First-principles data

Within r²SCAN, the rubidium strontium beryllium fluoride RbSrBeF5 (P3m1, #156) is found to have a magnetic moment of 0.0 μB/atom. As1 B1 Cd2 F4 (I-42d, #122) was studied in r2SCAN+rVV10, where its magnetic moment equals 0.0 μB/atom. NaMgBi (F-43m) was studied in r²SCAN, where its magnetic moment equals 0.0 μB/atom. Br2 Cs1 In1 S1 (Cm, #8) was studied in r2SCAN+rVV10, where its magnetic moment equals 0.0 μB/atom. Within r²SCAN, the cobalt niobium oxide Co2NbO6 (P42/mnm, #136) is found to have a magnetic moment of 0.1 μB/atom. Within r²SCAN, the Tm-Ni-In compound Tm3Ni2In4 (P-3m1, #164) (remark: 4f moments left out) is found to have a magnetic moment of 0.0 μB/atom. Within HSE06, the potassium hafnium fluoride K2HfF6 (Fm-3m, #225) is found to have a magnetic moment of 0.0 μB/atom. Within r2SCAN+rVV10, Rb4BiSnI3 (R3m) is found to have a magnetic moment of 0.0 μB/atom. Within r²SCAN, zincblende BeSe (F-43m, #216) is found to have a magnetic moment of 0.0 μB/atom. Within r²SCAN, YPtSi (Pnma) is found to have a magnetic moment of 0.0 μB/atom. Within r²SCAN, the cerium chromium nitride Ce3Cr2N6 (I4/mmm, #139) is found to have a magnetic moment of 0.0 μB/atom. the mercury rhenium oxide Hg4ReO4 (Fddd, #70) was studied in r²SCAN, where its magnetic moment equals 0.0 μB/atom. Cl2 F2 N3 P1 S2 (P1, #1) was studied in r2SCAN+D4, where its magnetic moment equals 0.0 μB/atom. the Cs-Ba-Pb-Bi compound CsBa3PbBi (Pmc21, #26) was studied in r2SCAN+rVV10, where its magnetic moment equals 0.0 μB/atom. Within LDA, the strontium magnesium silicide SrMgSi (P63/mmc, #194) is found to have a magnetic moment of 0.0 μB/atom. Within r²SCAN, the cesium aluminum chloride Cs3AlCl6 (Fm-3m, #225) is found to have a magnetic moment of 0.0 μB/atom. Within r²SCAN, the yttrium cobalt silicide YCoSi (Pnma, #62) is found to have a magnetic moment of 0.0 μB/atom. Bi3 I2 O4 Tl1 (Amm2, #38) was studied in r²SCAN, where its magnetic moment equals 0.0 μB/atom. Within r²SCAN, glaserite-type K1.5Na0.5SeO4 (P-3m1, #164) is found to have a magnetic moment of 0.0 μB/atom. Within r²SCAN, the sodium titanium tin oxide Na4Ti4SnO12 (P3, #143) is found to have a magnetic moment of 0.0 μB/atom. ordered Mg0.8Zn0.2Zr (P4/mmm, #123) was studied in r²SCAN, where its magnetic moment equals 0.0 μB/atom. Within r²SCAN, As2 O1 Sr4 (I4/mmm, #139) is found to have a magnetic moment of 0.0 μB/atom. LiBe4 (P-3m1) was studied in r²SCAN, where its magnetic moment equals 0.0 μB/atom. Within r2SCAN+U, BeMn3O4 (I-42m) is found to have a magnetic moment of 0.0 μB/atom. the Hf-Ru-Hg compound Hf4RuHg (P4/mmm, #123) was studied in r2SCAN+rVV10, where its magnetic moment equals 0.0 μB/atom. Mn2Rh4SnSb (R-3m) was studied in r²SCAN, where its magnetic moment equals 1.4 μB/atom. Li5PO (C2/m) was studied in r2SCAN+rVV10, where its magnetic moment equals 0.0 μB/atom. the manganese telluride MnTe (Cm, #8) was studied in r²SCAN, where its magnetic moment equals 0.0 μB/atom. CaIrGa (Pnma) was studied in GGA-PBE, where its magnetic moment equals 0.0 μB/atom. the Sr-Hg compound SrHg5 (P6/mmm, #191) was studied in r²SCAN, where its magnetic moment equals 0.0 μB/atom. the potassium niobium selenide KNbSe2 (P63/mmc, #194) was studied in HSE06, where its magnetic moment equals 0.0 μB/atom. CHONS (P-1, #2) was studied in r2SCAN+D4, where its magnetic moment equals 0.0 μB/atom.